Simulation summary

Compound	Symmetry	Functional	Volume of the unit cell [Å³]	Number of atoms in the cell
CGe4Si7	P3m1, No. 156	GFN1-xTB (tight binding)	250.5	12